* Co1 Hf1 Si2 Ta1 [I-4m2]: r2SCAN meta-GGA (remark: doubtful) volume of the unit cell (Z = 2) 156.1 Å³
* CrSi [P213]: r2SCAN meta-GGA volume of the unit cell 98.72 Å³, number of atoms in the cell 8, volume per atom 12.34 Å³
* TlYFeCl6 [C2]: r²SCAN+U+rVV10 volume of the unit cell (Z = 2) 524.3 Å³, volume per atom 29.13 Å³
* zinc blende BeSe: DFT (PBEsol) volume of the unit cell 134.9 Å³, number of formula units Z 4, volume per atom 16.86 Å³
* Al4 B6 O15 [R3]: r2SCAN meta-GGA unit cell volume (hexagonal axes, Z = 3) 734.2 Å³
* LaAcN2 [Pmn21]: r²SCAN+rVV10 unit cell volume (Z = 2) 159.4 Å³
* Al1 Ru2 W1 [Fm-3m]: DFT-LDA cell volume V (Z = 4) 219.6 Å³
* Al1 As1 P1 Sc1 [Pmn21]: PET-MAD-S 1.6 (machine-learned potential) cell volume (8 atoms) 182.8 Å³
* Al2 Au1 Ni3 Ti2 [P-4m2]: r²SCAN+rVV10 volume of the conventional unit cell (Z = 1) 107.3 Å³, volume per atom 13.41 Å³
* Cl6 Na1 Rb2 Y1 [Fm-3m]: r²SCAN+rVV10 volume of the conventional unit cell 1171 Å³, number of atoms in the cell 40
* monoclinic Cu6Sn5: r²SCAN+D3 unit cell volume 760.3 Å³, number of formula units Z 4
* Ir3 U2 V1 [P63/mmc]: r2SCAN meta-GGA conventional cell volume (12 atoms) 210.5 Å³
* Tl2PbCuF6 [P-1]: r2SCAN meta-GGA volume of the conventional unit cell (Z = 1) 171.8 Å³
* Pb3CaTe4 [Cmmm]: r2SCAN meta-GGA unit cell volume 551.1 Å³, number of formula units Z 2, volume per atom 34.45 Å³
* Al6 Ni3 Pt1 Rh2 [Pmm2]: SevenNet-0 (machine-learned potential) (remark: doubtful: it relaxed to a cell whose proportions differ from the given one's by over 8%) unit-cell volume 157.3 Å³, number of atoms in the cell 12
* Ag4 Ba1 Se4 Sr1 [P4/mmm]: HSEsol unit-cell volume 234.3 Å³, number of formula units Z 1, volume per atom 23.43 Å³
* Ge2 La1 Li1 [Pnma]: DFT (PBE) unit-cell volume 348.5 Å³, number of atoms in the cell 16
* Al5P2As3 [C2]: GFN1-xTB (tight binding) unit cell volume 429.5 Å³, number of atoms in the cell 20
* Nb3 Ta1 Ti1 [C2/m]: DFT (PBEsol) unit-cell volume (20 atoms) 346.6 Å³, volume per atom 17.33 Å³
* C6 Li4 O18 V3 [P-1]: r²SCAN+U unit cell volume 305.0 Å³, number of formula units Z 1, volume per atom 9.840 Å³
* Ge2 In1 La2 [P4/mbm]: r2SCAN meta-GGA cell volume V 265.5 Å³, number of atoms in the cell 10
* WOBr3 [P-1]: r²SCAN+rVV10 conventional cell volume (10 atoms) 248.9 Å³
* ordered Hf0.5Ti0.5O2 [P-421m]: DFT (PBEsol) unit-cell volume 136.0 Å³, number of atoms in the cell 12, volume per atom 11.34 Å³
* NiAl [Pmmn]: r2SCAN meta-GGA unit cell volume (4 atoms) 48.81 Å³
* Ca1 Mg1 Si1 [P4/nmm]: DFT (PBEsol) volume of the conventional unit cell (6 atoms) 137.0 Å³
* Co7 Fe14 S8 Sb16 Sn5 Sr8 Ta19 Zr2 [Imm2]: r2SCAN meta-GGA unit cell volume 3056 Å³, number of formula units Z 2
* Hf5 N3 Ta1 [C2/m]: r2SCAN meta-GGA volume of the conventional unit cell (Z = 4) 539.6 Å³
* CdGa2GeO6 [P-3m1]: SevenNet-l3i5+D3(BJ) (machine-learned potential) volume of the conventional unit cell 120.4 Å³, number of formula units Z 1
* Ag3SbSe4 [Pmn21]: HSE06 hybrid DFT unit cell volume (Z = 2) 447.8 Å³
* Al1 As2 In1 [R3m]: HSE06+D3 unit cell volume (hexagonal axes) 295.0 Å³, number of formula units Z 3
* Bi2 In1 [P6/mmm]: r²SCAN+rVV10 volume of the unit cell 91.47 Å³, number of formula units Z 1, volume per atom 30.49 Å³
* Ag2 Ge1 Hg1 Te4 [I-4]: r²SCAN+rVV10 conventional cell volume (16 atoms) 506.9 Å³